DFT results

Formula; Symmetry; System; Theory; Result
CaAl2SnO6; R3, #146; -; GGA-PBEsol; "minimum optical phonon frequency ω_min at the Γ point (imaginary modes negative) 177.9 1/cm; mean high-frequency relative permittivity 3.993; zero-frequency electronic refractive index (directional average) 1.998; ne − no -0.073"
BeMg4SSe4; R3m, #160; -; GGA-PBEsol; minimum optical phonon frequency ω_min at the Γ point (imaginary modes negative) 31.93 1/cm
Pb4SSe2Te; R3m, #160; -; r²SCAN; minimum optical phonon frequency ω_min at the Γ point (imaginary modes negative) 17.32 1/cm
Cu2ZnSnSe3S; Cm; on the lattice of Cu2CdSnSe3S; r²SCAN; minimum optical phonon frequency ω_min at the Γ point (imaginary modes negative) 64.78 1/cm
BaSrIn4S4Se4; C222, #21; at 4 GPa; r²SCAN; minimum optical phonon frequency ω_min at the Γ point (imaginary modes negative) 37.90 1/cm
La6As2Se3S; C2; on the lattice of La6P2Se3S; GGA-PBEsol; minimum optical phonon frequency ω_min at the Γ point (imaginary modes negative) 78.53 1/cm
PdCu4; I4/m, #87; -; HSE12s; minimum optical phonon frequency ω_min at the Γ point (imaginary modes negative) 132.0 1/cm
Y2AlInO6; Cm, #8; -2% biaxial strain in the (100) plane; PET-MAD-S 1.6 (machine-learned potential); minimum optical phonon frequency ω_min at the Γ point (imaginary modes negative) 89.05 1/cm
TaPt8; I4/mmm, #139; -; GFN1-xTB (tight binding); minimum optical phonon frequency ω_min at the Γ point (imaginary modes negative) 69.46 1/cm
Ta2CrFe; Fm-3m, #225; +1% biaxial strain in the (001) plane; PET-OMat-S (machine-learned potential); minimum optical phonon frequency ω_min at the Γ point (imaginary modes negative) 154.4 1/cm
CsSnH; Ama2, #40; -; DFT-LDA; minimum optical phonon frequency ω_min at the Γ point (imaginary modes negative) 44.43 1/cm
YNi2Si2; I4/mmm; -2% biaxial strain in the (110) plane; PET-OMAD-S (machine-learned potential); minimum optical phonon frequency ω_min at the Γ point (imaginary modes negative) 120.4 1/cm
SnPb2CGe2; I-4m2, #119; +5.4% shear strain between [001] and [110]; HSE; minimum optical phonon frequency ω_min at the Γ point (imaginary modes negative) 40.31 1/cm
Mg2Zn2S3Se; P3m1; +2% uniaxial strain along [11-20]; r²SCAN; "minimum optical phonon frequency ω_min at the Γ point (imaginary modes negative) 43.27 1/cm; mean high-frequency relative permittivity 4.740; zero-frequency electronic refractive index (directional average) 2.177"
VFe4AlSi2; R-3m; -0.75% biaxial strain in the (10-10) plane; HSE; minimum optical phonon frequency ω_min at the Γ point (imaginary modes negative) 229.1 1/cm
RuCu2Ti; F-43m; -; r²SCAN; minimum optical phonon frequency ω_min at the Γ point (imaginary modes negative) 161.3 1/cm